Computed values

Q: What does HSE06 hybrid DFT give for rock salt uranium monoarsenide (remark: another spin order may be lower)?
A: The total magnetic moment is 2.88 μB per formula unit.

Task: estimate the DFT (PBEsol) result for Ho₂O₃ (holmia) (C2/m) (remark: 4f moments left out).
Answer: total spin moment 0.00 μB per formula unit